Calculated properties

| Crystal | Space group | Method | Remark | Result |
|---|---|---|---|---|
| EuO | Fm-3m | r²SCANh | - | magnetic moment 7.0 μB per formula unit |
| Au<sub>4</sub>Sc<sub>4</sub>Sr | P4/nmm | r2SCAN | - | magnetic moment 0.00 μB per formula unit |
| HgSe<sub>4</sub>SiTl<sub>2</sub> | I-42m | r²SCAN+rVV10 | - | total magnetic moment per formula unit 0.00 μB |
| FeSi-type CrSi | - | PBE | - | total magnetic moment 0.47 μB per formula unit |
| C<sub>12</sub>H<sub>8</sub>Cu<sub>3</sub>N<sub>14</sub>O<sub>6</sub> | P-1 | r²SCAN+rVV10 | - | magnetic moment per formula unit 3.00 μB |
| CoMnZn<sub>2</sub> | I4/mmm | WC | other calculations of this phase find no net moment | net magnetic moment 4.37 μB per formula unit |
| GeKO<sub>2</sub>Te<sub>2</sub>Ti<sub>4</sub> | P4/mmm | r2SCAN | - | magnetic moment per formula unit 0.00 μB |
| CrLi<sub>2</sub>O<sub>3</sub> | Fddd | r²SCAN+U | - | total spin moment 0.00 μB per formula unit |
| La<sub>12</sub>O<sub>28</sub>ReTa<sub>3</sub> | Pm | r²SCANh | the magnetic order is undecided | magnetic moment per formula unit 2.00 μB |
| Ag<sub>3</sub>Cl<sub>6</sub>F<sub>2</sub>Pt | C2/m | r2SCAN | - | total spin moment 1.0 μB/formula unit |
| BaLiPt | P4/nmm | r²SCAN+rVV10 | - | magnetic moment per formula unit 0.00 μB |
| CCr<sub>2</sub>NTi<sub>4</sub> | P-3m1 | PBE | another spin order may be lower | net moment 4.25 μB/formula unit |
| Sr2BiRuO6 | C2/m | r2SCAN | - | total magnetic moment per formula unit 0.00 μB |
| Al<sub>4</sub>Ca<sub>5</sub>NiP<sub>5</sub> | P3m1 | PBE | - | total magnetic moment 0.00 μB per formula unit |
| Al<sub>2</sub>FeHg<sub>2</sub>Mn<sub>3</sub> | Fmmm | WC | another spin order may be lower | net moment 10.83 μB/formula unit |
| Mn2CO4 | Fddd | PBE+U | - | total magnetic moment 0.00 μB per formula unit |
| BaNaSb | P-62m | vdW-DF3-opt2 | - | total spin moment 0.00 μB per formula unit |
| Co<sub>2</sub>MnSe<sub>4</sub>Zn | P-42m | v2-sregTM | another spin order may be lower | magnetic moment 10.28 μB/formula unit |
| ReSc<sub>2</sub> | R-3m | r2SCAN | - | magnetic moment 0.89 μB/formula unit |
| β-BFe | - | r2SCAN | - | total magnetic moment 1.84 μB per formula unit |
| Cl<sub>9</sub>Cu<sub>2</sub>NaW<sub>2</sub> | P-6 | r2SCAN | - | total magnetic moment 0.00 μB per formula unit |
| NaO<sub>4</sub>Rb<sub>4</sub>Y | P2<sub>1</sub>2<sub>1</sub>2 | r2SCAN | - | total magnetic moment 0.00 μB/formula unit |
| Ni<sub>13</sub>Si<sub>11</sub>Zr<sub>12</sub> | Pm | r2SCAN | - | magnetic moment 0.00 μB per formula unit |
| Cu<sub>4</sub>S<sub>16</sub>Sn<sub>7</sub> | R-3m | r²SCAN+rVV10 | - | net magnetic moment 0.00 μB per formula unit |